Computed values

Within r2SCAN+U, FePO₄ (#2) is found to have an electron effective mass along a direction 3° from [001] of 26 mₑ and a conduction-band effective mass at 19° to the b direction of 34 mₑ.